## (01-12) ordered Mg0.5Hg0.5O surface (R-3m), O-terminated, with MgHg beneath
r²SCAN results
γ_surf: 0.51 J/m2

## Ba4HfAs4 (P42/nmc), temp. 600 K
r2SCAN+rVV10 results
κ_L ∥ a (within one 100 nm grain): 0.58 W m⁻¹ K⁻¹
intragrain lattice thermal conductivity along b for a grain size of 100 nm: 0.58 W m⁻¹ K⁻¹
intragrain lattice thermal conductivity along c for a grain size of 100 nm: 0.56 W m⁻¹ K⁻¹

## KAuBr2Cl2 (C2/c)
r2SCAN+rVV10 results
bulk modulus B_0: 17 GPa

## Y2Ru2In3 (C2/m)
r²SCAN results
Bader partial charge averaged over Y sites: 1.61 e
Bader partial charge averaged over Ru sites: -1.37 e
Bader partial charge averaged over In sites: -0.16 e